| compound | symmetry | system | method | remark | result |
|---|---|---|---|---|---|
| GeP3 | R-3m | holes | r2SCAN+SOC | The undoped crystal's own electrons and holes change the coefficient by 10 μV/K or more up to 10²¹ per cm³ at 300 K, up to 10²¹ at 600 K and up to 10²¹ at 900 K, and the second set's often at heavier doping and lower temperature too. Those values hang on the overlap, and on giving electrons and holes the same relaxation time. r2SCAN can close a real gap. HSE06 gives these bands no gap | S (300 K, doping 1e+18 cm⁻³) 3 μV K⁻¹; S (300 K, doping 1e+19 cm⁻³) 3 μV K⁻¹; S (300 K, doping 1e+20 cm⁻³) 3 μV K⁻¹; S (300 K, doping 1e+21 cm⁻³) 2 μV K⁻¹ |
| La3BO3N2 | Pnma | electrons | HSE06+SOC | - | S (300 K, doping 1e+18 cm⁻³) -429 μV K⁻¹; S (300 K, doping 1e+19 cm⁻³) -236 μV K⁻¹; S (300 K, doping 1e+20 cm⁻³) -83 μV K⁻¹ |